SrInAsO (P63mc) | r²SCAN | zz component of the Sr electric-field-gradient tensor in its principal axis system 9.24 ×10²¹ V/m² | asymmetry parameter of the electric field gradient at Sr 0.00 | Sr quadrupolar coupling constant CQ (absolute value) 68.1 MHz | highest ν_NQR(Sr) 11.4 MHz | zz component of the In electric-field-gradient tensor in its principal axis system -2.63 ×10²¹ V/m² | asymmetry parameter of the electric field gradient at In 0.00
lanthanum copper germanide LaCu3Ge (Cmcm) | r²SCAN | zz component of the La electric-field-gradient tensor in its principal axis system -2.84 ×10²¹ V/m² | asymmetry parameter of the electric field gradient at La 0.37 | La quadrupolar coupling constant CQ (absolute value) 14.2 MHz | highest ν_NQR(La) 2.99 MHz | zz component of the Ge electric-field-gradient tensor in its principal axis system -5.49 ×10²¹ V/m² | asymmetry parameter of the electric field gradient at Ge 0.83
barium terbium rhenium oxide Ba2TbReO6 (Fm-3m) | r²SCAN | zz component of the Ba electric-field-gradient tensor in its principal axis system -0.14 ×10²¹ V/m² | asymmetry parameter of the electric field gradient at Ba 0.00 | Ba quadrupolar coupling constant CQ (absolute value) 0.794 MHz | highest ν_NQR(Ba) 0.397 MHz | zz component of the O electric-field-gradient tensor in its principal axis system 1.99 ×10²¹ V/m² | asymmetry parameter of the electric field gradient at O 0.13
Ta3SnC2 (P63/mmc) | r²SCAN | zz component of the Sn electric-field-gradient tensor in its principal axis system -23.2 ×10²¹ V/m² | asymmetry parameter of the electric field gradient at Sn 0.00 | zz component of the C electric-field-gradient tensor in its principal axis system -0.04 ×10²¹ V/m²
intermetallic Hf4MnBi2 (I4/mcm) | r²SCAN | zz component of the Hf electric-field-gradient tensor in its principal axis system 12.9 ×10²¹ V/m² | asymmetry parameter of the electric field gradient at Hf 0.58 | Hf quadrupolar coupling constant CQ (absolute value) 1049 MHz | highest ν_NQR(Hf) 217 MHz | zz component of the Mn electric-field-gradient tensor in its principal axis system 1.02 ×10²¹ V/m² | asymmetry parameter of the electric field gradient at Mn 0.00
lanthanum palladium arsenide La4Pd12As (Im-3m) | r²SCAN | zz component of the La electric-field-gradient tensor in its principal axis system -0.70 ×10²¹ V/m² | asymmetry parameter of the electric field gradient at La 0.00 | La quadrupolar coupling constant CQ (absolute value) 3.48 MHz | highest ν_NQR(La) 0.745 MHz | zz component of the As electric-field-gradient tensor in its principal axis system 0.00 ×10²¹ V/m²
ordered ScHf0.75Zr0.25 (C2/m) | r²SCAN | zz component of the Zr electric-field-gradient tensor in its principal axis system 5.64 ×10²¹ V/m² | asymmetry parameter of the electric field gradient at Zr 0.36 | Zr quadrupolar coupling constant CQ (absolute value) 24.0 MHz | highest ν_NQR(Zr) 7.03 MHz
sodium cobalt iridium sulfide Na4CoIr3S8 (R-3m) | r²SCAN | zz component of the Co electric-field-gradient tensor in its principal axis system 1.79 ×10²¹ V/m² | asymmetry parameter of the electric field gradient at Co 0.00 | Co quadrupolar coupling constant CQ (absolute value) 18.2 MHz | highest ν_NQR(Co) 3.89 MHz
sodium hafnium telluride NaHf2Te4 (P2/m) | r²SCAN+rVV10 | zz component of the Na electric-field-gradient tensor in its principal axis system -0.44 ×10²¹ V/m² | asymmetry parameter of the electric field gradient at Na 0.23 | Na quadrupolar coupling constant CQ (absolute value) 1.10 MHz | highest ν_NQR(Na) 0.552 MHz
PbAl2S4 (Cccm) | r²SCAN | zz component of the Pb electric-field-gradient tensor in its principal axis system 8.39 ×10²¹ V/m² | asymmetry parameter of the electric field gradient at Pb 0.58 | zz component of the Al electric-field-gradient tensor in its principal axis system -1.28 ×10²¹ V/m² | asymmetry parameter of the electric field gradient at Al 0.30 | Al quadrupolar coupling constant CQ (absolute value) 4.53 MHz | highest ν_NQR(Al) 1.34 MHz
strontium copper phosphide Sr2Cu6P3 (P-62m) | r²SCAN | zz component of the Sr electric-field-gradient tensor in its principal axis system 0.60 ×10²¹ V/m² | asymmetry parameter of the electric field gradient at Sr 0.00 | Sr quadrupolar coupling constant CQ (absolute value) 4.40 MHz | highest ν_NQR(Sr) 0.734 MHz | zz component of the P electric-field-gradient tensor in its principal axis system 1.27 ×10²¹ V/m² | asymmetry parameter of the electric field gradient at P 0.38
cobalt gallium oxide CoGa2O4 (P4122) | r²SCAN+U | zz component of the Co electric-field-gradient tensor in its principal axis system -10.1 ×10²¹ V/m² | asymmetry parameter of the electric field gradient at Co 0.96 | Co quadrupolar coupling constant CQ (absolute value) 103 MHz | highest ν_NQR(Co) 19.8 MHz